When Sr2Pd2GeP (P-6m2) is calculated with r²SCAN+rVV10, the density is 5.93 g/cm³, the cohesive energy is 4.31 eV/atom and the states at Fermi level is 0.579 per eV per atom.
When ZnTe (dopant: P, doping density: 10^19.8/cm³, growth: 575 °C at anion share 0.4) is calculated with VASP (PBEsol with hybrid band edges), the log10 of the holes per cm³ is 19.79, the acceptor level is 0.0447 eV, the log10 of the compensating charge per cm³ is 18.23 and the supersaturation is 0.637 eV.
We ran r2SCAN meta-GGA on BaTi₂SnO₆ (P4mm, #99) and found that its density is 5.59 g/cm³, its energy above competing phases is 104 meV/atom and its cohesive energy is 6.06 eV/atom.
When SrCu3O4 (Cmmm) is calculated with r2SCAN meta-GGA, the density is 5.35 g/cm³ and the cohesive energy is 4.43 eV/atom.
When LaCdGe (P6₃/mmc, #194) (lattice fixed to that of LaAuGe) is calculated with r2SCAN meta-GGA, the density of states within about 0.2 eV of the Fermi level is 0.769 states/eV per atom.
When HfVWC₂ (R3m, #160) is calculated with MACE-MPA-0 (machine-learned potential) (remark: without LO-TO splitting), the highest zone-center phonon frequency is 620 cm⁻¹.
When Ca₂MnNiSi₂ (P4/nmm, #129) is calculated with r2SCAN meta-GGA, the largest atomic moment is 3.70 μB, the magnetisation is 0.00 T, the size of the spin polarisation at Fermi level is 0.0 % and the lead of parallel spins over the best other order is -289 meV per magnetic atom.
When cubic Laves phase LaAl2 (Fd-3m) is calculated with r2SCAN meta-GGA, the electron-phonon coupling constant λ is 0.660 and the electrons' mean free path at 300 K is 4.348 nm.
When lithium gallium oxide (I4₁/amd, #141) is calculated with HSE06 hybrid DFT, the calculated least direct gap is 5.65 eV, the density is 5.22 g/cm³ and the energy above competing phases is 83 meV/atom. Measurements on LiGaO2 (Pna21) find a band gap of 5.2 eV. Measurements on LiGaO2 (phase not stated) find a density of 4.187 g/cm³ (single crystal, orthorhombic 2mm).
When La₂NiO₄ (Immm, #71) is calculated with r²SCAN+U, the largest atomic moment is 1.60 μB, the magnetisation is 0.00 T and the lead of parallel spins over the best other order is -122 meV per magnetic atom. Experiment gives La2NiO4 (phase not stated) an ordered moment of 1.68 μB (for Ni, neutron diffraction).
We ran r2SCAN meta-GGA on La₃Y₂Sb₃As (P6₃/mcm, #193) and found that its density is 6.44 g/cm³, its energy above competing phases is 94 meV/atom, its cohesive energy is 4.73 eV/atom and its states at Fermi level is 0.37 per eV per atom.
We ran r2SCAN meta-GGA on Mg₅CdSn₃ (P3m1, #156) and found that its density is 4.21 g/cm³, its energy above competing phases is 12 meV/atom, its cohesive energy is 2.36 eV/atom and its states at Fermi level is 0.07 per eV per atom.